BaSeO3 (P21/m) by DFT-r2SCAN -> calculated E_gap 4.36 eV
Cs3F4Tl (I4/mmm) by DFT-HSE06 -> calculated E_gap 5.38 eV
wurtsalt N2ZnZr (P3m1) by DFT-HSE06 -> calculated E_gap 3.21 eV
Ca2F4Sb (R-3m) by DFT-r2SCAN -> calculated E_gap 0.72 eV